Q: What does DFT (r2SCAN) give for Cs₅Au₃F in I4/mcm?
A: The shortest Cs–F bond length is 2.79 Å, the nearest-neighbour Au–Au distance is 2.89 Å and the shortest Cs–Au bond length is 3.68 Å.